ordered inverse spinel SnZn2O4 (P4122), n-type carriers by r2SCAN + SOC -> max. power factor/τ (T = 300 K) 2.0 ×10¹⁰ W/(m K² s), max. power factor/τ (T = 600 K) 5.6 ×10¹⁰ W/(m K² s), max. power factor/τ (T = 900 K) 10 ×10¹⁰ W/(m K² s)
alpha-AgMgSb by DFT (r2SCAN) -> high-frequency dielectric constant ε_∞ 20.8, ε_ion 10.9, refraction index 4.56, double refraction 0.023, reflectance R (hν < E_g) 0.410, clamped-ion polarisability 13.9 Å³ per formula unit
W2ZrHfGe2 (I4mm) by hybrid DFT (HSE06) -> frequency of the lowest Γ-point optical mode (negative values denote imaginary frequencies) 104.0 cm⁻¹
Bi12SiO20(100) deposited on SrGd2O4(001) by r2SCAN+rVV10 with HSE06 band edges (remark: 4f levels left out) -> valence band step from SrGd2O4 to Bi12SiO20 0.21 eV